Simulation summary

tetragonal MnCo2Zn2 (P4_12_12, No. 92), transition: Curie by PBE force theorem => paramagnetic Curie temperature θ_p (force theorem) 597 K, magnon bandwidth from the magnetic force theorem 707 meV, magnon stiffness calculated with the force theorem 165 meV Å²
tetragonal Mn2FePd6Cu (I-4m2, No. 119), transition: Néel by PBE force theorem => paramagnetic Curie temperature θ_p (force theorem) -450 K, magnon bandwidth from the magnetic force theorem 138 meV, magnon velocity from the magnetic force theorem 12.3 km/s